Simulation summary

crystal, space group, case, method, remark, result, observed
bilayer CoNiTe4, -, -, r2SCAN+rVV10, -, normal traction–separation stiffness 92.9 GPa/nm; shear-mode force constant per unit area 16.8 GPa/nm; interlayer gap between outermost atomic planes 2.849 angstrom, -
ScSeS, P-1, -, r2SCAN shifted to the HSE06 gap, -, n(589 nm) at 34° from c 3.03; 589 nm refractive index along an indicatrix axis inclined at 15° to a 3.14; refractive index n along [010] at λ = 589 nm 5.26, -
CaZnSi, "P-6m2, hexagonal", -, MACE-MPA-0 (machine-learned potential), -, atomic volume 21.5 Å³/atom, -
B2 GdRh, -, -, DFT-HSE06, -, ΘD 230 K, "Debye temperature 198 K (CsCl type, polycrystal, calorimetric, heat pulse calorimetry)"
Tl4SF2, Cmcm, -, r2SCAN+rVV10, -, number of 6s electrons per thallium atom in filled states 1.7; normalized first moment of the occupied Tl 6s projected density of states about the VBM -4.62 eV; number of 6p electrons per thallium atom in filled states 0.8; normalized first moment of the occupied Tl 6p projected density of states about the VBM -3.93 eV; number of 3p electrons per sulfur atom in filled states 4.6; normalized first moment of the occupied S 3p projected density of states about the VBM -1.93 eV, -
Li3Ni2Fe2O8, P-1, -, r2SCAN+U, -, formation energy relative to the convex hull 62 meV per atom; crystallographic density Dx 4.49 g/cm3, -
CaMg3H4N4, "P2, monoclinic", -, PBEsol+D3(BJ), -, atomic volume 9.9 Å³/atom, -
Ca5Cu, "Pmma, orthorhombic", -, DFT-r2SCAN, -, principal EFG component Vzz at the Cu site -1.46 ×10²¹ V/m²; EFG asymmetry parameter η at the Cu site 0.78; magnitude of CQ(Cu) 7.74 MHz; maximum copper nuclear quadrupole resonance (NQR) frequency 4.24 MHz, -
Cu16Zn8CoSn7Se24S8, "P1, triclinic", -, DFT-r2SCAN, -, modulus of rigidity 27 GPa; Young's modulus E 71 GPa, -
CaCo5, "P6/mmm, hexagonal", [11-20]–[1-100] shear strain: +1.2%, SevenNet-l3i5 (machine-learned potential), -, strain energy 0.162 meV per atom; τ_shear 0.310 GPa, -
Sc4Au3Ge, R-3m, -, DFT-r2SCAN, -, EFG asymmetry parameter η at the Ge site 0.00, -
cubic ZrN(100) grown on cubic CaO(100), -, -, r2SCAN+rVV10, -, shortest interatomic distance across the interface 2.33 angstrom; interfacial dipole 1.79 eV, -
Sr3Ir2O9, "R-3c, rhombohedral", -, DFT-HSE06, -, calculated band-gap energy 2.24 eV, -
SbAsO4, "P-1, triclinic", -, r2SCAN+rVV10, -, calculated smallest valence-to-conduction band separation at the same k-point 3.14 eV, -
Cd2SSe, R3m, -, PBEsol on HSE06 bands+SOC, doubtful, "basal-plane hole mobility at room temperature 69.61 cm²/Vs; out-of-plane (c-axis) hole mobility at room temperature 17.83 cm²/Vs; average μh in the strain plane at room temperature 69.61 cm²/Vs; μh,⊥ (⊥ to strained plane, T = 300 K) 17.83 cm²/Vs", -
C12H16ClN3O2S, "P-1, triclinic", -, r2SCAN+rVV10, -, energy separation ΔE to the next valence band 0.08 eV, -
Y2Mn4Al3C3, "C2/c, monoclinic", -, DFT-r2SCAN, -, principal EFG component Vzz at the Y site -2.66 ×10²¹ V/m²; EFG asymmetry parameter η at the Y site 0.53, -
CaMgTe2, "R-3m, rhombohedral", n-type conduction, r2SCAN+SOC, -, maximum PF/τ at room temperature with a Seebeck coefficient of at least 100 μV/K in magnitude 14 ×10¹⁰ W/(m K² s), -
Ca3YAg4, "P4/mmm, tetragonal", -, DFT-r2SCAN, -, compression modulus 45 GPa, -
MnFe4Ru, "F-43m, cubic", -, DFT-r2SCAN, -, atomic volume 12.7 Å³/atom, -
Hf3Co2Rh, Cmmm, -, DFT-r2SCAN, -, imaginary part of the interband dielectric function at 3 eV 15; imaginary part of the interband dielectric function at 5 eV 12, -
Al3O3N(01-12), "R-3m, rhombohedral", -, DFT-r2SCAN, -, surface formation energy 1.90 J/m^2, -
CsIrF6, "R-3, rhombohedral", -, DFT-r2SCAN, -, maximum sphere-projected spin moment 0.92 μB, -
CuAu-I ordered InGaAs2, "P-4m2, tetragonal", -, "AMSET without the carriers' screening of phonons (r2SCAN's bands fitted to HSE06's, with spin-orbit coupling)", -, "POP share of the total hole scattering rate at room temperature (pure crystal) 90 %; AMSET peak σS² along the most favorable axis divided by σS² along the least favorable axis at equal p-type doping and 300 K 1.0; AMSET best-axis power factor S²σ at optimal hole doping at room temperature 17.0 μW/(cm K²); p-type conductivity at p = 10¹⁹ cm⁻³ and 300 K (AMSET) 203 S/cm; μh (p = 10¹⁹ cm⁻³, 300 K, AMSET) 127 cm²/Vs", -
RaLaNiRuO6, "I-4, tetragonal", -, r2SCAN+U, -, principal EFG component Vzz at the Ra site -12.5 ×10²¹ V/m²; EFG asymmetry parameter η at the Ra site 0.10; principal EFG component Vzz at the La site -11.8 ×10²¹ V/m²; EFG asymmetry parameter η at the La site 0.11; magnitude of CQ(La) 58.5 MHz; maximum lanthanum nuclear quadrupole resonance (NQR) frequency 12.5 MHz, -
Bi2Ge3Se6, Cm, -, "r2SCAN+D4, an upper bound", -, stabilisation energy of the polar phase relative to the non-polar reference 10.5 meV per atom; energy barrier for polarization reversal 14.0 meV per atom, -
CuMg2GaSe4, "I-42m, tetragonal", "Zn-on-Ga substitution, under the most favorable growth conditions for the defect", r2SCAN with HSE06 band edges, further charges may be stable, "formation energy (charge 0, Fermi level at VBM) 0.82 eV; formation energy (charge -1, Fermi level at VBM) 1.35 eV", -
Ga2S3, Imm2, Zn on Ga's site, DFT-HSE06, further charges may be stable, (-/0) CTL above the VBM 0.56 eV; (-/0) CTL below the CBM 2.02 eV, -
Ca3Mg4Ge4, C2/m, "Sb substituting for Ge (6-fold site), 1 in 12", LAK, doubtful: it includes the strain energy of another functional's geometry, substitution energy 0.03 eV, -
ZnCd5S2Te4, "P3m1, trigonal", -, PET-OMat-S+D3(BJ) (machine-learned potential), -, formation energy per atom -0.44 eV/atom, -
NdAuSn, P63/mmc, -, DFT-r2SCAN, -, modulus of rigidity 34.7 GPa; Young's modulus E 90.8 GPa; negative ratio of transverse to axial strain 0.31; crystallographic density Dx 9.97 g/cm3; K 73.1 GPa; universal anisotropy index (5G_V/GR + KV/KR − 6) 0.35, -
Ba3CaRu2O9, "P6_3/mmc, hexagonal", -, DFT-r2SCAN, -, electron effective mass for density of states calculations 13 mₑ; effective density of states for electrons at room temperature 1.1e+21 cm^-3; CB1–CB2 separation within the CBM spin channel 0.00 eV; hole effective mass 4.3 mₑ; valence-band density-of-states effective mass 7.0 mₑ; 300 K effective density of valence-band states NV 4.7e+20 cm^-3, -